DFT results

formula & space group & case & functional & remark & cell spin magnetic moment [μB] & maximum site-projected spin moment [μB] \\
\hline
B2CsO6Ta & Pmn21, No. 31 & Re_Ta, substitution level 1/4 & HSE06 & - & 2 & 1.046 \\
MgMnO6Sc2 & R-3, No. 148 & Na_Mg, substitution level 1/4 & PBEsol+U & - & 11 & 3.077 \\
Cr2HgO4 & I41/amd, No. 141 & neutral V_Hg, 28-atom supercell & GGA-PBEsol & - & 0.001 & 2.250 \\
SSe2TeZn4 & R3m, No. 160 & As_S, substitution level 1/4 & r²SCAN & doubtful & 0.481 & 0.051 \\